cubic Ti₄SiC₃ [Pm3̄m] was studied in PET-MAD-S 1.6 (machine-learned potential), where its cell volume (Z = 1) equals 93.66 Å³ and its volume per atom equals 11.71 Å³. Within r²SCAN, TlTe [I4/mcm] is found to have a unit-cell volume (Z = 16) of 1079 Å³. orthorhombic Nb [Fddd] was studied in GGA-PBEsol, where its conventional cell volume (8 atoms) equals 142.7 Å³. Within r²SCAN, monoclinic MnFe₂Pt₈ [C2/m] is found to have a conventional cell volume (Z = 2) of 325.5 Å³ and a volume per atom of 14.80 Å³. Within r²SCAN, trigonal Zr₂AgH₃ [P3̄m1] is found to have a unit-cell volume (Z = 2) of 144.7 Å³ and a volume per atom of 12.06 Å³. orthorhombic Mg₃HfTi₂Pd₆ [Cmmm] was studied in GGA-PBEsol, where its unit cell volume (24 atoms) equals 387.4 Å³ and its volume per atom equals 16.14 Å³. Within r²SCAN, Ru2AlGe [P4/mmm] is found to have a unit cell volume (Z = 1) of 53.40 Å³ and a volume per atom of 13.35 Å³. Within r²SCAN, tetragonal La₂Ni₄AgSb₃ [P4̄m2] is found to have a unit cell volume (Z = 1) of 197.3 Å³. Ir was studied in r²SCAN, where its cell volume V equals 57.16 Å³ and its number of atoms in the cell equals 4. Within LDA, monoclinic TaNbP₂ [Pc] is found to have a unit cell volume of 122.0 Å³, a number of formula units Z of 2 and a volume per atom of 15.26 Å³. trigonal NaVWCl₆ [P312] was studied in r2SCAN+U, where its volume of the conventional unit cell equals 230.6 Å³ and its number of formula units Z equals 1. Within r²SCAN, monoclinic NaAgCuAuS₂ [P2/c] is found to have a unit cell volume of 470.6 Å³, a number of atoms in the cell of 24 and a volume per atom of 19.61 Å³. monoclinic SnGe₃O₈ [P2] was studied in GGA-PBEsol, where its unit cell volume equals 118.8 Å³, its number of formula units Z equals 1 and its volume per atom equals 9.899 Å³. Within r²SCAN, tetragonal Al₅As₂Sb₃ [I4̄m2] is found to have a conventional cell volume of 535.1 Å³ and a number of formula units Z of 2. Co3Ru7 [C2/m] was studied in GGA-PBEsol, where its conventional cell volume (Z = 2) equals 247.9 Å³. Within WC, tetragonal MnSe [I4̄m2] is found to have a volume of the unit cell of 91.99 Å³, a number of atoms in the cell of 4 and a volume per atom of 23.00 Å³.